{"compound": "Rb2OsBr5Cl", "space_group": "I4mm, tetragonal", "method": "r2SCAN+rVV10", "electron band mass [m_0]": 8.70}